[DFT-r2SCAN] magnesium gallium oxide (MgGa₅O₈) in F4̄3m, no. 216, (110) slab, terminated by half a plane of O, with half a plane of Ga, half a plane of O and MgGa₃O₄ beneath: surface energy = 0.9 J/m²
[DFT-r2SCAN] NiAs-type platinum monobismuthide, (101̄0) slab: surface energy = 0.6 J/m²
[DFT-r2SCAN] calcium nitride fluoride in R3̄m, no. 166, (101̄7) slab: surface energy = 0.8 J/m²